According to HSE06 + SOC, electrons in orthorhombic Mg2C3 (Pnnm) has a Seebeck coefficient at 600 K (doping 1e+18 per cm³) of -573 μV/K, a Seebeck coefficient at 600 K (doping 1e+19 per cm³) of -376 μV/K, a Seebeck coefficient at 600 K (doping 1e+20 per cm³) of -188 μV/K and a Seebeck coefficient at 600 K (doping 1e+21 per cm³) of -56 μV/K.

At the r2SCAN level, monoclinic Hf2Ni6Pt (C2/m) shows a states at the Fermi level per eV per atom of its element (Hf 5d) of 0.52, a states at the Fermi level per eV per atom of its element (Ni 3d) of 0.77 and a states at the Fermi level per eV per atom of its element (Pt 5d) of 0.34.

According to r2SCAN, monoclinic In5Ga6Sn (C2/m) has an interband ε2 (3 eV) of 5.6 and an interband ε2 (5 eV) of 1.2.

According to HISS, Mg2YCo2 (I4/mmm) (remark: doubtful: it relaxed to a cell whose proportions differ from the given one's by over 8%) has a calculated band gap of 0.00 eV.